We ran r2SCAN+rVV10 on Bi2Pr4O (space group I4/mmm) (remark: 4f moments left out) and found that its total magnetic moment is 0.00 μB per formula unit.

When Ti3CN2 (space group C2/c) is calculated with DFT-r2SCAN, the total magnetic moment is 0.00 μB per formula unit.

When HfBaN2 (space group R-3m) is calculated with DFT-r2SCAN, the total magnetic moment is 0.00 μB per formula unit.

When U2KSe6 (space group Immm) is calculated with r2SCAN+rVV10, the total magnetic moment is 4.14 μB per formula unit.

When Zn2HgCaS4 (space group I-42m) is calculated with DFT-r2SCAN, the total magnetic moment is 0.00 μB per formula unit.

When ZnKP (space group P-6m2) is calculated with DFT-r2SCAN, the total magnetic moment is 0.00 μB per formula unit.

We ran DFT-r2SCAN on AlRhMn2 (space group I4/mmm) and found that its total magnetic moment is 0.00 μB per formula unit.

When AgMn4AsTe3 (space group Pmm2) is calculated with r2SCAN+rVV10, the total magnetic moment is 0.00 μB per formula unit.

When Al20V2Th (space group Fd-3m) is calculated with DFT-r2SCAN, the total magnetic moment is 0.00 μB per formula unit.

We ran r2SCAN+U on VMn2Sr3O9 (space group P2/c) and found that its total magnetic moment is 0.00 μB per formula unit.

We ran HSE06+D3 on rubidium monofluorophosphate (space group Pnma) and found that its total magnetic moment is 0.00 μB per formula unit.

We ran DFT-HSE06 on TiZr3Ba4O12 (space group Im-3m) and found that its total magnetic moment is 0.00 μB per formula unit.

When triphylite (lithium iron phosphate) is calculated with BLYP (remark: in its own antiferromagnetic order), the total magnetic moment is 0.00 μB per formula unit.

When SnAlCuSe4 (space group I-4) is calculated with r2SCAN+rVV10, the total magnetic moment is 0.00 μB per formula unit.

We ran PW91 on cesium titanium trichloride (space group P6_3/mmc) (remark: doubtful; other calculations of this phase find no net moment) and found that its total magnetic moment is 1.19 μB per formula unit.

We ran r2SCAN+rVV10 on wurtzite lithium fluoride (space group P6_3mc) and found that its total magnetic moment is 0.00 μB per formula unit.